Formula & Symmetry & System & Theory & Remark & Cleavage energy E$_{cl}$ [J/m^2] \\
\hline
VTaO$_{5}$ & P2$_{1}$/m & two-dimensional crystal, 1L nanosheet & PBE+D3(BJ) & - & 0.42 \\
2H-MoTe2 & P63/mmc & sheet, 3 layers & LDA & - & 0.24 \\
3R-niobium disulfide & - & two-dimensional crystal, 3 monolayers & rev-vdW-DF2 & - & 0.47 \\
ZrSSe & R3m & sheet, 3 layers & PBE+D3(BJ) & - & 0.45 \\
CdCl4Mg & C2/m & sheet, number of layers: 2 & LDA & doubtful: the cell isn't fully relaxed & 0.15 \\
BiSbSeTe$_{2}$ & R3m & two-dimensional crystal, 3 monolayers & PBE+D3(BJ) & - & 0.45 \\
ZrHf$_{3}$Se$_{8}$ & C2/m & two-dimensional crystal, 2 monolayers & r²SCAN+D3(BJ) & - & 0.36 \\
GaB3N3As & Cm & sheet, 2 layers & PET-MAD-S 1.6+D3(BJ) (machine-learned potential) & - & 0.33 \\
BiSbSe$_{3}$ & R3m & two-dimensional crystal, 3 monolayers & r²SCAN & doubtful: it includes the strain energy of another functional's geometry & 0.00 \\
BiAsSe$_{2}$Te & R3m & two-dimensional crystal, 1L nanosheet & SevenNet-l3i5+D3(BJ) (machine-learned potential) & - & 0.33 \\
1T-HfSe2 & P-3m1 & sheet, 4 layers & PBE+D3(BJ) & - & 0.46 \\
GeTe3S & Cm & sheet, 1 layer & rev-vdW-DF2 & - & 0.36 \\